First-principles data

AuK3S3 (P42/mnm) was studied in r²SCAN+rVV10, where its ρ equals 3.34 g/cm3, its signed distance to the hull of all other phases (positive above) equals 89 meV per atom and its energy of cohesion equals 3.17 eV/atom. Within GGA-PBE, AlNi2Zr2Sb (P-4m2) is found to have a ρ of 6.72 g/cm3, a signed distance to the hull of all other phases (positive above) of -20 meV per atom, an energy of cohesion of 5.36 eV/atom and a Fermi-level density of states of 0.03 per eV per atom. Within vdW-DF3-opt2, La3Th2Te4I2 (R-3m) is found to have a ρ of 7.21 g/cm3 and a Fermi-level density of states of 0.582 per eV per atom. Within r²SCAN, HfTa15O35 (Pm) is found to have a ρ of 8.14 g/cm3, a signed distance to the hull of all other phases (positive above) of 53 meV per atom, an energy of cohesion of 7.39 eV/atom and a Fermi-level density of states of 0.09 per eV per atom. Within GGA-PBE, YPtSn (F-43m) is found to have a ρ of 9.07 g/cm3, a signed distance to the hull of all other phases (positive above) of 64 meV per atom, an energy of cohesion of 5.33 eV/atom and a Fermi-level density of states of 1.10 per eV per atom. Within r²SCAN, La2Au2ZnSn (Pmc21) is found to have a ρ of 9.59 g/cm3, a signed distance to the hull of all other phases (positive above) of 13 meV per atom, an energy of cohesion of 4.07 eV/atom and a Fermi-level density of states of 0.40 per eV per atom. MnBePN3 (Cc) was studied in r²SCAN+rVV10, where its ρ equals 4.10 g/cm3 and its energy of cohesion equals 5.15 eV/atom. Within r²SCAN, ZnPtYb (Pnma) is found to have a ρ of 12.57 g/cm3, a signed distance to the hull of all other phases (positive above) of -59 meV per atom, an energy of cohesion of 4.04 eV/atom and a Fermi-level density of states of 0.65 per eV per atom. LiSi2B (I-42d) was studied in GGA-PBE, where its ρ equals 2.31 g/cm3, its signed distance to the hull of all other phases (positive above) equals 93 meV per atom, its energy of cohesion equals 4.30 eV/atom and its Fermi-level density of states equals 0.08 per eV per atom. Within r²SCAN+rVV10, ordered LiIn0.5Ga0.5Te2 (I-4) is found to have a ρ of 4.73 g/cm3, a signed distance to the hull of all other phases (positive above) of 1 meV per atom and an energy of cohesion of 3.10 eV/atom. VBC (Cmcm) was studied in r²SCAN, where its ρ equals 5.04 g/cm3, its signed distance to the hull of all other phases (positive above) equals 462 meV per atom, its energy of cohesion equals 6.31 eV/atom and its Fermi-level density of states equals 0.42 per eV per atom. Fe4K2O7 (P-31m) was studied in r²SCAN, where its ρ equals 4.32 g/cm3, its signed distance to the hull of all other phases (positive above) equals 0 meV per atom and its energy of cohesion equals 4.85 eV/atom. Within r²SCAN, WGaN3 (Cc) is found to have a ρ of 5.92 g/cm3, a signed distance to the hull of all other phases (positive above) of 223 meV per atom and an energy of cohesion of 5.36 eV/atom. MnAgCs2Cl6 (P4/mmm) was studied in r²SCAN+U+rVV10, where its ρ equals 4.03 g/cm3, its signed distance to the hull of all other phases (positive above) equals 3 meV per atom and its Fermi-level density of states equals 0.17 per eV per atom. Within r²SCAN+rVV10, AlScSr2O5 (Ima2) is found to have a ρ of 4.44 g/cm3 and an energy of cohesion of 6.36 eV/atom. Within r²SCAN, Ti2CBi2 (P63/mmc) is found to have a ρ of 8.36 g/cm3, an energy of cohesion of 4.84 eV/atom and a Fermi-level density of states of 0.48 per eV per atom.